Task: estimate the DFT (r2SCAN) result for Mg4In5Bi (Pmmm).
Answer: volume 24.3 Å³/atom

Task: estimate the DD-RSH-CAM result for Co incorporated on the C sublattice (Co$_{C}$) in 4H-SiC (2a site at (0, 0, 0.19)) (remark: further charges may be stable).
Answer: transition level above valence band (+3/+2) 0.71 eV, transition level below conduction band (+3/+2) 2.64 eV and transition level above valence band (0/-1) 2.88 eV